First-principles data

GePb6C6Sn in R3m was studied in MACE-MPA-0 (machine-learned potential), where its cell volume (hexagonal axes, 42 atoms) equals 844.0 Å³.

Within DFT-PBE, monoclinic LuNbO4 (lutetium niobate) in P21, monoclinic is found to have a unit cell volume of 141.5 Å³ and a number of atoms in the cell of 12.

BaZnS2 in P42/m was studied in MACE-MPA-0 (machine-learned potential), where its unit cell volume equals 266.5 Å³ and its number of atoms in the cell equals 8.

Within DFT-r2SCAN, CdAsP in C2 is found to have a unit cell volume of 286.5 Å³ and a number of formula units Z of 4.

hcp Fe in P63/mmc was studied in HSEsol, where its unit-cell volume (2 atoms) equals 18.72 Å³.

Within DFT-r2SCAN, rhombohedral CdHgSTe in R3m, rhombohedral is found to have a volume of the conventional unit cell (hexagonal axes) of 365.4 Å³ and a number of formula units Z of 3.

Within EAM (force field), orthorhombic Ti2W5 in Fmmm, orthorhombic is found to have a unit-cell volume of 457.8 Å³ and a number of formula units Z of 4.

Within rSCAN, hexagonal LiCoO2 (LCO) in P63mc, hexagonal is found to have a unit cell volume (8 atoms) of 63.91 Å³.